- tetragonal Ga1 Ir2 Ta1 in I4/mmm: r²SCAN unit cell volume 119.8 Å³, number of atoms in the cell 8, volume per atom 14.98 Å³
- Y2FeMoCSi2 in Cm: PET-OMat-S (machine-learned potential) volume of the unit cell 230.8 Å³, number of atoms in the cell 14